Computed values

At the HSE06+D3 level, monoclinic LiYI4 [C2/m, no. 12] shows a cell volume (Z = 2) of 457.8 Å³ and a volume per atom of 38.15 Å³.
At the DFT (LDA) level, tetragonal bismuth oxytelluride [I4/mmm, no. 139] shows a cell volume of 192.8 Å³ and a number of formula units Z of 2.
According to HSE06+D3, C14 ScOs2 has a cell volume of 190.4 Å³, a number of atoms in the cell of 12 and a volume per atom of 15.87 Å³.
At the PBE+D3(BJ) level, Cd2AsI [R3m] shows a cell volume (hexagonal axes) of 395.6 Å³ and a number of atoms in the cell of 12.
According to DFT (r2SCAN), TlSe-type thallium indium disulfide has a cell volume (16 atoms) of 418.2 Å³.
At the EAM (force field) level, tetragonal FePtCu2 [P4mm, no. 99] shows a cell volume of 48.82 Å³, a number of atoms in the cell of 4 and a volume per atom of 12.20 Å³.
At the r2SCAN+rVV10 level, orthorhombic CsBeAlTe2Se [C2221, no. 20] shows a cell volume of 770.4 Å³ and a number of atoms in the cell of 24.
At the r2SCAN+rVV10 level, orthorhombic Al2Te2Se [Imm2, no. 44] shows a cell volume of 298.0 Å³, a number of formula units Z of 2 and a volume per atom of 29.80 Å³.